Rb2 S3 Si1 [C2/m, no. 12] / r2SCAN+rVV10 / electron effective mass at 26° from the normal to the ab plane 0.68 m_0 / effective electron mass in the b direction 0.83 m_0 / electron m* at 26° relative to the a axis 2.8 m_0
Tutton salt Tl2Ni(SeO4)2·6H2O / r2SCAN+U / electron m* at 11° relative to the a axis 0.88 m_0 / electron effective mass at 11° from the normal to the ab plane 0.92 m_0 / effective electron mass in the b direction 1.9 m_0
As1 F5 Tl2 [Cmcm, no. 63] / r2SCAN+rVV10 / m_e* along c 0.41 m_0 / m_e*[100] 0.66 m_0 / effective electron mass in the b direction 1.6 m_0
Gd1 O8 Pm1 V2 [I-4m2, no. 119] / DFT (r2SCAN) / m_e* in the ab plane 1.3 m_0 / m_e* along c 0.96 m_0
Au1 Br2 Ga1 I2 [P1, no. 1] / r2SCAN+rVV10 / electron effective mass at 3° from the normal to the ac plane 0.51 m_0 / electron m* at 3° relative to the a axis 0.69 m_0 / electron m* at 21° relative to [10−1] 1.1 m_0
Bi1 Cu1 P2 Se6 [R-3, no. 148] / r2SCAN+rVV10 / m_e* in the ab plane 0.16 m_0 / m_e* along c 11 m_0
At1 Ca1 H1 O1 [C2/m, no. 12] / DFT (r2SCAN) / electron effective mass along a direction 8° from [001] 0.29 m_0 / conduction-band effective mass normal to that direction 0.26 m_0
Cu1 K5 O2 S1 [P4/mmm, no. 123] / r2SCAN+rVV10 / m_e* in the ab plane 1.2 m_0 / m_e* along c 1.6 m_0